First-principles data

At the r²SCAN+rVV10 level, tetragonal Ba4As2O(001) covered by tetragonal AlInP2(100) [zincblende (110)] shows a work of separation of 0.86 J m-2, a closest atomic contact across the interface of 2.56 Å and an interfacial dipole of 1.95 eV.
According to r²SCAN, the Ni-Cu-In compound Ni2CuIn in I4/mmm has a free-carrier plasma frequency of 6.09 eV, a v_F,rms of 7.48 ×10⁵ m/s, a ρλ of 10.1 ×10⁻¹⁶ Ω m², a lowest Drude plasma frequency of 5.19 eV, an ω_p,max of 7.56 eV and a ρλ product along the best axis of 6.62 ×10⁻¹⁶ Ω m².
At the HSE level, CsTaO3 (cesium tantalum oxide) in C2/m shows a theoretical smallest direct gap of 5.19 eV, a bandgap calculated with spin–orbit coupling (SOC) of 5.02 eV, a ρ of 6.73 g/cm³ and an energy relative to competing phases of 18 meV/atom.
At the r²SCAN level, the (110) surface of wurtzite-stannite Cu2HgGeS4 in Pmn21 (ending in HgS over CuS) shows a surface relaxation Δz of the outer Hg atoms (relative to the slab center, outward positive) of -0.47 Å and a surface relaxation Δz of the outer S atoms (relative to the slab center, outward positive) of 0.04 Å.
At the HSE level, Cs4AgBr2Cl in P2/m shows a theoretical smallest direct gap of 2.71 eV and a bandgap calculated with spin–orbit coupling (SOC) of 2.60 eV.
According to r²SCAN+rVV10, amorphous Al0.46Pb0.23Ge0.16Zr0.15Ox (remark: a learned potential made the glass) has a k_min(300 K) in the Cahill-Pohl model of 0.81 W/m-K, a high-temperature k_min from the Cahill model of 0.88 W/m-K, a longitudinal wave velocity of 4.43 km/s and a transverse sound velocity of 2.36 km/s.
According to HSE, Li2CaNpF8 (lithium calcium neptunium fluoride) in C2 has a theoretical energy gap of 4.07 eV.
According to HSE, Ca2Mg4Se3S3 in P2/c (superlattice with 2/2 periodicity) (remark: doubtful) has a conduction-band effective mass of 0.42 m_e.
At the r²SCAN+rVV10 with HSE06 band edges level, Sm(Zn) in ordered Mg0.5Zn0.5Te in I-42d (remark: further charges may be stable) shows a ZPL (h⁺ capture at q = 0) of 2.25 eV, a lattice relaxation energy for hole capture by the 0 charge state of 0.17 eV, a ⟨ħω⟩ (h⁺ capture, initial q = 0) of 24 meV, a lower bound on the HR factor for hole capture at charge 0 of 7.1, a classical NMP hole-capture barrier (initial charge state 0) of 6.35 eV and a photoluminescence peak energy for radiative recombination of a valence-band hole with the defect in charge state 0 of 2.08 eV.
According to r²SCAN, the Sc-Cu compound Sc2Cu3 in Cmcm has a total magnetic moment per atom of 0.00 μB/atom.
According to r²SCAN+rVV10, ThNI in P4/nmm has a first moment of the normalized thorium partial phonon density of states of 124 cm-1, a first moment of the normalized nitrogen partial phonon density of states of 473 cm-1 and a first moment of the normalized iodine partial phonon density of states of 78 cm-1.
At the r²SCAN level, Ca5CrN5 (calcium chromium nitride) in C2/m shows a K_0 of 60 GPa.
At the r²SCAN level, AgGaO2 in R3m shows a refractive index for light polarized perpendicular to the c axis of 2.337 and a refractive index for light polarized along the c axis of 2.413.
According to r²SCAN with HSE06 band edges, Ge(Al) in Al4GeO8 in C2/m (4i, frac. coords. 0.24 0 0.64, growth conditions minimizing the defect's E_form) has a defect formation energy at the valence band maximum (q = +1) of -2.63 eV, a defect formation energy at the valence band maximum (q = 0) of 2.46 eV and a defect formation energy at the valence band maximum (q = -1) of 7.31 eV.
At the r²SCAN+rVV10 with HSE06 band edges level, the tetragonal RbN3(112)/hexagonal MoSe2(0001) heterojunction shows a valence band offset (film relative to the substrate) of -0.651 eV and a conduction band offset (film relative to the substrate) of 3.51 eV.
At the r²SCAN level, Sr6Mg7 in R-3m shows a C_abs/V of a small sphere in water (400–700 nm) of 42 μm²/μm³ and a C_abs/V of a small sphere in water (700–1350 nm) of 4.1 μm²/μm³.
According to r²SCAN, Cu2CdSiTe2S2 in Fmm2 (T = 300 K) has a lattice thermal conductivity (k_L) of 2.4 W/m-K, a lattice thermal conductivity without isotope scattering of 2.4 W/m-K, a lattice thermal conductivity at a grain size of 100 nm of 1.4 W/m-K, a lattice heat diffusivity of 1.5 mm²/s, a volumetric specific heat at constant volume of 1.65 MJ/(m³ K) and a C_v-weighted anharmonic phonon linewidth as % of frequency of 3.5.
At the r²SCAN+rVV10 level, Nb3MnP4 in P-6m2 shows a maximum local moment m_max of 3.24 μB, a magnetization of 0.00 T, an absolute spin polarisation at the Fermi level of 0.00 % and a FM stabilisation energy against the most favourable competing order of -151.9 meV per magnetic atom.
According to r²SCAN+SOC, KC2N2I in C2/m has a r²SCAN energy gap with spin-orbit interaction of 4.38 eV.
At the r²SCAN with HSE06 band edges level, v(Se) in AgCuHgSiSe4 in I-4 (in the growth limit that most favours this defect) shows a formation energy (E_F = E_g/2) of 1.08 eV.
According to r²SCAN+rVV10, GeMoO5 in P4/n (ISPIN = 1) has an atomic volume of 12.3 A^3/atom.
At the r²SCAN+rVV10 level, Ba2MnS3 (barium manganese sulfide) in Pnma (T = 600 K) shows a frequency ω at which the normalized cumulative κ_L of 100 nm grains reaches 50% of 45 cm-1 and a frequency ω at which the normalized cumulative κ_L of 100 nm grains reaches 90% of 112 cm-1.
According to r²SCAN+U, KMnP3O9 in R3 has an electron mass m* in the basal (ab) plane of 0.57 m_e and a c-axis electron effective mass of 0.55 m_e.
At the r²SCAN level, Bi(In) (site 1 of 2) in bixbyite In2O3 (sublattice concentration 1/16) shows a substitution energy of 1.98 eV.
According to rSCAN, ordered Hf0.5Zr0.5 in P-6m2 ((0001) biaxial strain, ε = +2%) has an atomic volume of 23.4 A^3/atom.
At the r²SCAN+rVV10 level, tetragonal ZnSb2O6(101) covered by orthorhombic NiSb2(110), lattice match 2 shows a closest atomic contact across the interface of 1.94 Å and an interfacial dipole of -1.48 eV.
At the r²SCAN level, Sr3Rh7P2 (strontium rhodium phosphide) in R-3m shows a d_NN(Rh–P) of 2.28 Å, a minimum Rh–Rh interatomic distance of 2.73 Å and a d_NN(Sr–Rh) of 3.26 Å.
According to r²SCAN, Mg6InGa6 in Immm has a width of the hyperbolic region of 0.00 eV and an average interband ε₂ between 800 and 2500 nm of 73.
At the HSE level, NaTlS in P4/nmm (on the lattice of AgTlS) shows a theoretical E_g (direct) of 2.214 eV.
At the PET-OMat-S (machine-learned potential) level, the V-Fe-Ga compound V2FeGa in Ama2 shows an atomic volume of 12.7 A^3/atom.
According to HSE, Cr on Al's site in amorphous Al2SiO5 (mean over sites) (remark: this method missed its lab check; a learned potential made the glass; HSE06 spreads holes too much in silica; often inside a band) has a vertical transition level (0 → +1) relative to the valence band maximum of 0.03 eV and a 0 → +1 charge transition level below the conduction band bottom, atoms fixed in the relaxed structure of charge state 0 of 5.71 eV.
At the r²SCAN+SOC level, Ba(OH)I·4H2O in P-1 shows a spin splitting ΔE_VB of 0.00 meV, a VB spin-splitting coefficient α of 0.00 eV Å, a SOC-induced conduction-band spin splitting of 0.00 meV and a k-linear conduction-band spin-splitting coefficient of 0.00 eV Å.